| compound | space group | method | result |
|---|---|---|---|
| Sn6Fe6Y | P6/mmm | r2SCAN | ρλ product along the least favorable axis 28.1 ×10⁻¹⁶ Ω m² |
| Ga3Pd4Y2Ge | P-4m2 | r2SCAN | ρλ product along the least favorable axis 51.6 ×10⁻¹⁶ Ω m² |
| RuHoB4 | Pbam | r2SCAN | ρλ product along the least favorable axis 34.6 ×10⁻¹⁶ Ω m² |
| Ta5Ge3 | I4/mcm | r2SCAN | ρλ product along the least favorable axis 17.8 ×10⁻¹⁶ Ω m² |
| WC-type ZrS | - | r2SCAN | ρλ product along the least favorable axis 195 ×10⁻¹⁶ Ω m² |
| Y2Ge3 | P4/mbm | r2SCAN | ρλ product along the least favorable axis 28.3 ×10⁻¹⁶ Ω m² |
| V3LiCl8 | R-3m | r²SCAN+U+rVV10 | ρλ product along the least favorable axis 442 ×10⁻¹⁶ Ω m²; spin polarisation of the current 100 % |
| Zn2Au3Sr | P6/mmm | r2SCAN | ρλ product along the least favorable axis 16.9 ×10⁻¹⁶ Ω m² |